First-principles data

Ba2SSe (space group R-3m) by r2SCAN => unit cell volume (hexagonal axes) 418.7 Å³, number of formula units Z 3, volume per atom 34.89 Å³
Li₂PtGa (space group F4̄3m) by optB88-vdW => unit-cell volume (Z = 4) 224.9 Å³
In₄AlN₅ (space group R3̄m) by MACE-MPA-0 (machine-learned potential) => unit cell volume (hexagonal axes) 361.8 Å³, number of formula units Z 3
BaPbI (space group R3̄m) by SevenNet-0+D3(BJ) (machine-learned potential) => unit cell volume (hexagonal axes, 18 atoms) 798.4 Å³
GeSe₃ (space group Cc) by r2SCAN+rVV10 => volume of the conventional unit cell 437.0 Å³, number of formula units Z 4, volume per atom 27.31 Å³
HfAsP (space group P4/nmm) by HSE06 => cell volume (6 atoms) 103.8 Å³
Na₄ZnAsP (space group R3m) by r2SCAN => unit cell volume (hexagonal axes) 541.2 Å³, number of atoms in the cell 21
RuP (space group Cmcm) by r2SCAN => unit cell volume 121.2 Å³, number of atoms in the cell 8
AuGa (space group P21/m) by PBEsol => volume of the conventional unit cell (Z = 2) 68.75 Å³
Sr₂Bi₄Ti₅O₁₈ (space group P1) by HSE06 => conventional cell volume 737.2 Å³, number of formula units Z 2
CrTeSe₄ (space group P2/m) by rev-vdW-DF2 => unit-cell volume 140.0 Å³, number of formula units Z 1
YCrO₄ (yttrium chromate(V)) (space group I4₁/a) by r2SCAN+U => unit cell volume (Z = 4) 281.5 Å³, volume per atom 11.73 Å³
W₅Ru₃ (space group Pm) by MACE-MPA-0 (machine-learned potential) => volume of the conventional unit cell (Z = 1) 122.1 Å³
SrZnHf₂O₆ (space group R3) by HSEsol => cell volume V (hexagonal axes) 373.2 Å³, number of formula units Z 3, volume per atom 12.44 Å³
Hg₄Te₃Se (space group P4̄3m) by Stillinger-Weber (force field) => unit cell volume 258.0 Å³, number of formula units Z 1
perovskite KMgF3 (space group Pm-3m) by rev-vdW-DF2 => volume of the unit cell (Z = 1) 64.50 Å³
calcite-type ScBO3 (space group R-3c) by HSEsol => unit cell volume (hexagonal axes) 293.7 Å³, number of atoms in the cell 30
Sc2PBr2Cl (space group Pmmm) by PBE => volume of the unit cell 149.4 Å³, number of formula units Z 1
NiV₂S₄ (space group C2/m) by HISS (remark: doubtful: a missing or small moment may come from starting with too little spin, or none) => volume of the unit cell (14 atoms) 212.3 Å³, volume per atom 15.16 Å³
InCuSnS₃ (space group P2₁/m) by SevenNet-l3i5 (machine-learned potential) => unit cell volume (Z = 2) 254.8 Å³
Sc₂YGaSiO₈ (space group Cm) by MACE-MPA-0 (machine-learned potential) => cell volume 316.3 Å³, number of formula units Z 2, volume per atom 12.16 Å³
Rb2SnO3 (space group Cmcm) by HSE06 => volume of the conventional unit cell (24 atoms) 463.4 Å³, volume per atom 19.31 Å³
WCrO₆ (space group P4/mmm) by PET-OMat-S (machine-learned potential) => unit cell volume 110.3 Å³, number of atoms in the cell 8
CuMgNiCoSe₄ (space group R3m) by r2SCAN+rVV10 => unit cell volume (hexagonal axes) 3387 Å³, number of formula units Z 24